At the r²SCAN with spin–orbit coupling level, p-type carriers in Ba$_3$MoO$_6$ [R$\bar{3}$, No. 148] (remark: The holes are so heavy that they may hop rather than move in bands, which the calculation assumes) shows a S (900 K, doping 1e+18 cm⁻³) of 880 uV/K, a S (900 K, doping 1e+19 cm⁻³) of 681 uV/K, a S (900 K, doping 1e+20 cm⁻³) of 483 uV/K and a S (900 K, doping 1e+21 cm⁻³) of 285 uV/K. At the HSE06 with spin–orbit coupling level, p-type carriers in IrGeP [Pmn2$_1$, No. 31] shows a S (900 K, doping 1e+18 cm⁻³) of 176 uV/K, a S (900 K, doping 1e+19 cm⁻³) of 359 uV/K, a S (900 K, doping 1e+20 cm⁻³) of 292 uV/K and a S (900 K, doping 1e+21 cm⁻³) of 160 uV/K. According to HSE06 with spin–orbit coupling, p-type carriers in Ca$_4$BiSbS [I4mm, No. 107] has a S (900 K, doping 1e+18 cm⁻³) of 537 uV/K, a S (900 K, doping 1e+19 cm⁻³) of 348 uV/K, a S (900 K, doping 1e+20 cm⁻³) of 174 uV/K and a S (900 K, doping 1e+21 cm⁻³) of 55 uV/K. According to HSE06 with spin–orbit coupling, p-type carriers in Ba$_2$CuO$_2$F [R$\bar{3}$m, No. 166] (remark: The holes are so heavy that they may hop rather than move in bands, which the calculation assumes) has a S (900 K, doping 1e+18 cm⁻³) of 899 uV/K, a S (900 K, doping 1e+19 cm⁻³) of 700 uV/K, a S (900 K, doping 1e+20 cm⁻³) of 502 uV/K and a S (900 K, doping 1e+21 cm⁻³) of 302 uV/K.